When orthorhombic Si₆Ta₂W (C222, #21) is calculated with PBEsol, the lowest optical-branch frequency at the BZ center (negative for an imaginary mode) is 123.0 cm-1. When hexagonal BPdPt₃Sr (P6/mmm, #191) is calculated with r2SCAN, the imaginary part of the interband dielectric function at 3 eV is 12 and the imaginary part of the interband dielectric function at 5 eV is 4.6. We ran r2SCAN+U on monoclinic Ca₂NiO₆Pt (P2₁/c, #14) (temperature: 300 K) (remark: metallic, and in good metals electrons carry most of the heat; the lattice part leaves out scattering by electrons, so may be too high) and found that its phononic part of the thermal conductivity for heat flow along the crystallographic a axis is 3.6 W m⁻¹ K⁻¹, its κ_L along b is 3.9 W m⁻¹ K⁻¹ and its lattice thermal conductivity along [001] is 4.0 W m⁻¹ K⁻¹. When the (001) surface of monoclinic CuGaMg₄ (C2/c, #15) (4.8 Å slab) is calculated with HSE06 (remark: doubtful: it includes the strain energy of another functional's geometry), the specific surface energy is 0.87 J/m^2. When orthorhombic La₂O₅Zr (Pnma, #62) is calculated with r2SCAN, the incompressibility is 144 GPa. We ran r2SCAN on cubic ordered In₀.₂₅Al₀.₇₅As (P4̄3m, #215) and found that its electron polaron coupling constant α is 0.323, its polaronic binding energy of a conduction electron is 13 meV, its Frohlich coupling strength for holes is 0.340, its polaron binding energy for holes is 14 meV and its mean longitudinal optical phonon energy is 40 meV. When ZnMg3SeTe2S (Pm) is calculated with r2SCAN, the one-third of the trace of the high-frequency dielectric tensor is 5.114 and the orientationally averaged refractive index in the long-wavelength limit is 2.261. When triclinic O₇Rb₂Te₃ (P1̄, #2) is calculated with Meep, on r2SCAN with the gap of HSE06, the wire grid polarizer contrast ratio at 193 nm is 31.2 dB and the wire-grid transmittance T at λ = 193 nm is 31 %. We ran r2SCAN+U on KPuI4 (Cmc21) and found that its maximum spin moment within an atomic sphere is 4.90 μ_B and its min E(other magnetic orders) − min E(altermagnetic orders) is -4.8 meV per magnetic atom. We ran HSE06 on tetragonal ordered In₀.₅Al₀.₅Se (I4/mcm, #140) and found that its calculated smallest direct band-gap energy E_g,dir is 0.32 eV and its calculated energy gap including spin-orbit interaction is 0.10 eV. We ran r2SCAN on cubic NiRh₇ (Fm3̄m, #225) and found that its magnetic moment per atom is 0.40 Bohr magnetons per atom. We ran r2SCAN on orthorhombic CuP₂Sc (Fmm2, #42) and found that its mean imaginary part of the interband dielectric function from 800 to 2500 nm is 18.